First-principles data

Sn 3d5/2 core electrons in NiAs-type AuSn was studied in HSE06, where its core-electron binding energy (CEBE) measured from the Fermi level equals 482.60 eV. Within r2SCAN, the V 2p core level of V3Ni (space group Pm-3n) (reference: vanadium, in space group 229) is found to have a core-electron binding energy (CEBE) measured from the Fermi level of 512.48 eV, a core-level binding energy shift of 0.38 eV, an initial-state contribution to the core-level shift of 0.36 eV and a final-state relaxation component of ΔBE of 0.02 eV. Within r2SCAN, W 4f core electrons in WRu3 (space group P-6m2) (reference: tungsten, in space group 229) is found to have a core-electron binding energy (CEBE) measured from the Fermi level of 30.70 eV, a core-level binding energy shift of -0.70 eV, an initial-state contribution to the core-level shift of -0.56 eV and a final-state relaxation component of ΔBE of -0.14 eV. Within HSE06, Zr 3d5/2 core electrons in ZrTi3N4 (space group Pm-3m) is found to have a core-electron binding energy (CEBE) measured from the Fermi level of 178.42 eV. Within r2SCAN, Sn 3d core electrons in alpha-CoSn3 (reference: white tin, in space group 141) is found to have a core-electron binding energy (CEBE) measured from the Fermi level of 485.05 eV, a core-level binding energy shift of 0.15 eV, an initial-state contribution to the core-level shift of -0.01 eV and a final-state relaxation component of ΔBE of 0.16 eV. Within r2SCAN, Fe 2p core electrons in Co2FeAl (space group P4/mmm) (reference: LaFePO, in space group 129) is found to have a core-electron binding energy (CEBE) measured from the Fermi level of 707.91 eV, a core-level binding energy shift of 1.11 eV, an initial-state contribution to the core-level shift of 0.66 eV and a final-state relaxation component of ΔBE of 0.45 eV. B 1s core electrons in Ti3B4 (space group Immm) (reference: ZrB2, in space group 191) was studied in r2SCAN, where its core-electron binding energy (CEBE) measured from the Fermi level equals 186.73 eV, its core-level binding energy shift equals -1.17 eV, its initial-state contribution to the core-level shift equals -1.05 eV and its final-state relaxation component of ΔBE equals -0.12 eV. Within r2SCAN, Rh 3d core electrons in V3Rh (space group Pm-3n) (reference: rhodium, in space group 225) is found to have a core-electron binding energy (CEBE) measured from the Fermi level of 307.87 eV, a core-level binding energy shift of 0.67 eV, an initial-state contribution to the core-level shift of 0.39 eV and a final-state relaxation component of ΔBE of 0.27 eV. Ta 4f core electrons in hexagonal tantalum disilicide (reference: tantalum, in space group 229) was studied in r2SCAN, where its core-electron binding energy (CEBE) measured from the Fermi level equals 22.42 eV, its core-level binding energy shift equals 0.82 eV, its initial-state contribution to the core-level shift equals 0.68 eV and its final-state relaxation component of ΔBE equals 0.14 eV. Within r2SCAN, the Pt 4f core level of Pt3Ge (space group I4/mcm) (reference: platinum, in space group 225) is found to have a core-electron binding energy (CEBE) measured from the Fermi level of 71.60 eV, a core-level binding energy shift of 0.53 eV, an initial-state contribution to the core-level shift of 0.02 eV and a final-state relaxation component of ΔBE of 0.51 eV. Within r2SCAN, the Pd 3d core level of Ti2Pd3 (space group Cmcm) (reference: palladium, in space group 225) is found to have a core-electron binding energy (CEBE) measured from the Fermi level of 336.65 eV, a core-level binding energy shift of 1.57 eV, an initial-state contribution to the core-level shift of 1.09 eV and a final-state relaxation component of ΔBE of 0.49 eV.